Simulation summary

With r2SCAN+rVV10, we obtain for C9H7ClN2O2 (space group P-1, No. 2) a mean Bader charge on carbon atoms of 0.12 e, a mean Bader charge on oxygen atoms of -0.54 e, a mean Bader charge on nitrogen atoms of -0.50 e and a mean Bader charge on chlorine atoms of -0.25 e.
Calculations on Ni5RuRh6 (space group Cmmm, No. 65) with r²SCAN yield a mean Bader charge on nickel atoms of 0.19 e, a mean Bader charge on ruthenium atoms of 0.19 e and a mean Bader charge on rhodium atoms of -0.19 e.
Calculations on Ba5Pb3Cl (space group C2/m, No. 12) with r²SCAN yield a mean Bader charge on barium atoms of 1.19 e, a mean Bader charge on lead atoms of -1.69 e and a mean Bader charge on chlorine atoms of -0.90 e.
With r²SCAN, we obtain for Ti2FeIr2CuAl2 (space group P-4m2, No. 115) a mean Bader charge on titanium atoms of 1.47 e, a mean Bader charge on iron atoms of -0.50 e, a mean Bader charge on iridium atoms of -2.85 e, a mean Bader charge on copper atoms of -0.55 e and a mean Bader charge on aluminum atoms of 1.90 e.
With r²SCAN, we obtain for Fr2BaP2O6 (space group R-3m, No. 166) a mean Bader charge on francium atoms of 0.89 e, a mean Bader charge on barium atoms of 1.69 e, a mean Bader charge on phosphorus atoms of 3.02 e and a mean Bader charge on oxygen atoms of -1.58 e.
Calculations on Cr3NiP2 (space group Pmc21, No. 26) with r²SCAN yield a mean Bader charge on chromium atoms of 0.85 e, a mean Bader charge on nickel atoms of -0.12 e and a mean Bader charge on phosphorus atoms of -1.21 e.
Calculations on BaMg9Ga2 (space group I41/amd, No. 141) with r²SCAN yield a mean Bader charge on barium atoms of 1.07 e, a mean Bader charge on magnesium atoms of 0.76 e and a mean Bader charge on gallium atoms of -3.84 e.
Calculations on Zr2Rh5AlB2 (space group P4/mbm, No. 127) with r²SCAN yield a mean Bader charge on zirconium atoms of 1.75 e, a mean Bader charge on rhodium atoms of -0.97 e, a mean Bader charge on aluminum atoms of 1.78 e and a mean Bader charge on boron atoms of -0.21 e.
With r²SCAN, we obtain for Hf6FeTe2 (space group P-62m, No. 189) a mean Bader charge on hafnium atoms of 0.89 e, a mean Bader charge on iron atoms of -1.97 e and a mean Bader charge on tellurium atoms of -1.69 e.
With r²SCAN, we obtain for La5SnSi2 (space group I4/mcm, No. 140) a mean Bader charge on lanthanum atoms of 1.08 e, a mean Bader charge on tin atoms of -2.03 e and a mean Bader charge on silicon atoms of -1.67 e.
With r²SCAN, we obtain for La3Mg2Ag (space group P4/mmm) a mean Bader charge on lanthanum atoms of 0.86 e, a mean Bader charge on magnesium atoms of -0.56 e and a mean Bader charge on silver atoms of -1.44 e.
With r²SCAN, we obtain for Sc6Ni5Ir (space group Cmmm) a mean Bader charge on scandium atoms of 1.51 e, a mean Bader charge on nickel atoms of -1.38 e and a mean Bader charge on iridium atoms of -2.18 e.
With r²SCAN, we obtain for MgAg8Sn2 (space group Immm, No. 71) a mean Bader charge on magnesium atoms of 1.58 e, a mean Bader charge on silver atoms of -0.27 e and a mean Bader charge on tin atoms of 0.30 e.
With r²SCAN, we obtain for B33 HfPt a mean Bader charge on hafnium atoms of 1.85 e and a mean Bader charge on platinum atoms of -1.85 e.
With r²SCAN, we obtain for Ca2ScZrAs4 (space group P2/m) a mean Bader charge on calcium atoms of 1.42 e, a mean Bader charge on scandium atoms of 1.68 e, a mean Bader charge on zirconium atoms of 1.84 e and a mean Bader charge on arsenic atoms of -1.59 e.
Calculations on Cu2MoS4 (space group P-42m) with r2SCAN+rVV10 yield a mean Bader charge on copper atoms of 0.53 e, a mean Bader charge on molybdenum atoms of 1.48 e and a mean Bader charge on sulfur atoms of -0.64 e.
With r²SCAN, we obtain for TaRh2Cu (space group P4/mmm, No. 123) a mean Bader charge on tantalum atoms of 1.52 e, a mean Bader charge on rhodium atoms of -0.75 e and a mean Bader charge on copper atoms of -0.03 e.
Calculations on Nb2RhAu2 (space group Immm, No. 71) with r²SCAN yield a mean Bader charge on niobium atoms of 1.09 e, a mean Bader charge on rhodium atoms of -0.92 e and a mean Bader charge on gold atoms of -0.63 e.
With r²SCAN, we obtain for CeIr3 (space group R-3m) a mean Bader charge on cerium atoms of 1.59 e and a mean Bader charge on iridium atoms of -0.53 e.
Calculations on Heusler Ni2NbGa (space group Fm-3m) with r²SCAN yield a mean Bader charge on nickel atoms of -0.60 e, a mean Bader charge on niobium atoms of 1.18 e and a mean Bader charge on gallium atoms of 0.01 e.
With r2SCAN+rVV10, we obtain for Ba5AuP2O (space group Cmc21, No. 36) a mean Bader charge on barium atoms of 1.27 e, a mean Bader charge on gold atoms of -1.29 e, a mean Bader charge on phosphorus atoms of -1.82 e and a mean Bader charge on oxygen atoms of -1.45 e.
Calculations on TaFe2Pd9 (space group P4/mmm, No. 123) with r²SCAN yield a mean Bader charge on tantalum atoms of 1.65 e, a mean Bader charge on iron atoms of 0.83 e and a mean Bader charge on palladium atoms of -0.37 e.
With r²SCAN, we obtain for Tb3Ga5O12 (space group Ia-3d, No. 230) a mean Bader charge on terbium atoms of 2.23 e, a mean Bader charge on gallium atoms of 1.95 e and a mean Bader charge on oxygen atoms of -1.37 e.
Calculations on Sc2WIr5B2 (space group P4/mbm, No. 127) with r²SCAN yield a mean Bader charge on scandium atoms of 1.71 e, a mean Bader charge on tungsten atoms of 1.09 e, a mean Bader charge on iridium atoms of -0.89 e and a mean Bader charge on boron atoms of -0.04 e.